Simulation summary

| crystal | symmetry | system | method | average volume per atom [Å³/atom] |
|---|---|---|---|---|
| indium aluminum nitride (InAl₂N₃) | Cmc2₁ | - | r²SCANh | 11.8 |
| ordered Mg₀.₅Hg₀.₅Se | P-4m2 | - | r²SCAN | 27.8 |
| erbium nickel silicide (ErNi₃Si) | I4mm | - | r²SCAN | 14.0 |
| molybdenum vanadium telluride (MoVTe₄) | P-6m2 | uniaxially strained by -4.5% along [1-100] | r²SCAN+rVV10 | 25.3 |